Ag1 Cd1 Cu1 Ge1 Se4 [I-4] by DFT (PBEsol) -> conventional cell volume (16 atoms) 385.3 Å³, volume per atom 24.08 Å³
Cu3 Nb12 Pb1 [Fm-3] by DFT (r2SCAN) -> conventional cell volume 1106 Å³, number of formula units Z 4, volume per atom 17.27 Å³